First-principles data

r²SCAN gives In5S8Tl (space group No. 8) a heat of formation of -0.7 eV atom⁻¹.
DD-RSH-CAM predicts that interstitial Si in ZrSi2O6 (space group C2/c) has a transition level (4+/2+) above E_v of 4.30 eV, a transition level (4+/2+) below E_c of 4.88 eV, a double donor level (2+/+) above E_v of 5.95 eV, a double donor level (2+/+) below E_c of 3.22 eV, a donor level (+/0) above E_v of 6.48 eV and a donor level (+/0) below E_c of 2.70 eV.
r²SCAN gives Au4Si4Y3 (space group No. 71) a ratio of absorption cross-section to particle volume for a small sphere suspended in water at wavelengths of 400 to 700 nm of 12 μm²/μm³ and a ratio of absorption cross-section to particle volume for a small sphere suspended in water at wavelengths of 700 to 1350 nm of 4.8 μm²/μm³.
r²SCAN predicts that Au2Sr (space group No. 191) has a shear modulus μ of 18 GPa and a Young modulus of 49 GPa.